Simulation summary

Task: estimate the r2SCAN result for WNbS2Se2 in Amm2.
Answer: density of states within about 0.4 eV of the Fermi level 0.445 states/eV per atom